compound; symmetry; method; result
Ga₆Al₂P₄Sb₃As; Cm, monoclinic; r2SCAN; "conventional cell volume (32 atoms) 754.1 Å³; volume per atom 23.57 Å³"
CaBe₂N₂; I4/mcm, tetragonal; r2SCAN; conventional cell volume (20 atoms) 209.6 Å³
LaZn2InGe; Imm2; PBEsol+D3(BJ); conventional cell volume (Z = 2) 197.4 Å³
La2O2Se; P-3m1; PBE; conventional cell volume (5 atoms) 105.6 Å³
InAlS₃; Cmc2₁, orthorhombic; PET-OMat-S+D3(BJ) (machine-learned potential); "conventional cell volume 440.3 Å³; number of atoms in the cell 20"
Mg2RuO4; P4122; r2SCAN; conventional cell volume (28 atoms) 303.0 Å³
ScBiO3; Cc; PBEsol; "conventional cell volume 539.1 Å³; number of formula units Z 8"
beta-GaAlO₃; -; SevenNet-l3i5 (machine-learned potential); "conventional cell volume 203.6 Å³; number of atoms in the cell 20; volume per atom 10.18 Å³"